First-principles data

In5AlN6 in P-4m2
functional: DFT-r2SCAN
remark: doubtful
lattice thermal conductivity along the c axis at 300 K: 45.19 W/(m K)